Computed values

* CaFe4Sb12 skutterudite, neutral Ca_i center, 34 atoms per supercell, pure elements as reference: MACE-MPA-0 (machine-learned potential) defect formation energy 0.69 eV